Simulation summary

| formula | symmetry | case | functional | remark | result |
|---|---|---|---|---|---|
| cubic SnAuScCa | F$\bar{4}$3m | - | r²SCAN | - | N(E$_{F}$) 0.46 per eV per atom |
| tetragonal CdMgLaGe$_{2}$ | I$\bar{4}$m2 | - | r²SCAN | - | La 5d electron count per atom (filled states) 2.3; occupied La 5d band center relative to the Fermi level -2.34 eV; La 4f electron count per atom (filled states) 0.2; occupied La 4f band center relative to the Fermi level -1.38 eV; Cd 4d electron count per atom (filled states) 9.9; occupied Cd 4d band center relative to the Fermi level -9.42 eV |
| trigonal IrLaF$_{6}$ | P$\bar{3}$1c | - | r²SCAN | - | principal EFG component V$_{zz}$ at the La site -3.74 ×10²¹ V/m²; La quadrupolar asymmetry parameter η$_{Q}$ 0.00; magnitude of the La quadrupole coupling constant 18.6 MHz; highest nuclear quadrupole resonance frequency of lanthanum 3.99 MHz; principal EFG component V$_{zz}$ at the F site 14.3 ×10²¹ V/m²; F quadrupolar asymmetry parameter η$_{Q}$ 0.09 |
| orthorhombic ScY$_{3}$CSb$_{2}$ | Immm | - | r²SCAN | - | B$_{0}$ 79 GPa |
| triclinic GaInZnTeSe$_{3}$ | P1 | - | HSE | - | theoretical direct gap E$_{g}$^dir 1.99 eV; theoretical band gap including spin-orbit coupling 1.85 eV; theoretical minimum vertical band gap in the presence of SOC 1.85 eV |
| rhombohedral AlCuPdBa | R3m | - | r²SCAN | - | R at λ = 450 nm 49 %; R at λ = 550 nm 56 %; R at λ = 633 nm 62 %; R at λ = 650 nm 62 % |
| rhombohedral CdTl$_{3}$Cs$_{3}$Br$_{8}$ | R$\bar{3}$m | - | r2SCAN+rVV10 | - | energy separation between the two highest valence bands 0.00 eV |
| monoclinic TeSeO$_{4}$ | Cc | Al$_{Te}$ defect, in the growth that favours it most | r2SCAN with HSE06 band edges | further charges may be stable | E$_{form}$ at the VBM (q = -1) 2.76 eV; E$_{form}$ at the VBM (q = -2) 5.75 eV; E$_{form}$ at the VBM (q = -3) 8.23 eV |
| Co5Ni | Cmmm | - | r2SCAN+SOC | - | Ni orbital magnetic moment (spin quantization axis along a) 0.037 μB |
| orthorhombic Al$_{2}$CoMn$_{2}$B$_{2}$ | Cmmm | - | r²SCAN | - | stiffness coefficient c$_{11}$ 328 GPa; stiffness coefficient c$_{12}$ 101 GPa; stiffness coefficient c$_{13}$ 52.6 GPa; stiffness coefficient c$_{22}$ 306 GPa; stiffness coefficient c$_{23}$ 73.5 GPa; stiffness coefficient c$_{33}$ 248 GPa |
| orthorhombic Zn$_{2}$CdMg$_{2}$Se$_{5}$ | Imm2 | holes | HSE06+SOC | - | thermoelectric power (TEP) at 900 K with doping of 1e+18 per cubic centimetre 636 uV/K; thermoelectric power (TEP) at 900 K with doping of 1e+19 per cubic centimetre 439 uV/K; thermoelectric power (TEP) at 900 K with doping of 1e+20 per cubic centimetre 246 uV/K; thermoelectric power (TEP) at 900 K with doping of 1e+21 per cubic centimetre 104 uV/K |
| orthorhombic InScTe$_{3}$ | Cmc2$_{1}$ | Zr$_{Sc}$ defect | r2SCAN+rVV10 with HSE06 band edges | - | number of singly occupied orbitals in the +1 charge state 0.00; number of singly occupied orbitals in the 0 charge state 1 |